DFT results

At the DFT (r2SCAN) level, Au4In2LaSc (space group R-3m, rhombohedral) shows a calculated band gap with spin-orbit coupling of 0.00 eV.
According to r2SCAN+rVV10, Fr2NaCmI6 (space group Fm-3m, cubic) has an energy above hull of 2 meV/atom, a density of 5.37 g/cm³, a net moment of 7 μB per formula unit and a formation energy with spin-orbit coupling of -1.610 eV/atom.